Crystal  Symmetry  Method  Result
C2H3As  Cmc2_1, #36  r²SCAN+D3(BJ)  cell volume V (24 atoms) 333.4 Å³
HfMoTiN3  Imm2, #44  SevenNet-0 (machine-learned potential)  cell volume V 125.6 Å³; number of atoms in the cell 12
CsAcHgSe3  Cmcm, #63  r²SCAN+rVV10  cell volume V 831.6 Å³; number of formula units Z 4
ordered In0.5Al0.5Te  I4/mcm, #140  PBEsol  cell volume V 462.3 Å³; number of atoms in the cell 16
Hg2Zn2S3Te  P3m1  r2SCAN  cell volume V (8 atoms) 197.9 Å³
Cs2KVF6  R-3m, #166  r²SCAN+U  cell volume V (hexagonal axes, Z = 3) 555.0 Å³; volume per atom 18.50 Å³
Co2Ni3Ag  P4/mmm, #123  EAM (force field)  cell volume V (Z = 1) 73.45 Å³
Zr2V3Fe  R-3m, #166  r2SCAN  cell volume V (hexagonal axes) 290.3 Å³; number of formula units Z 3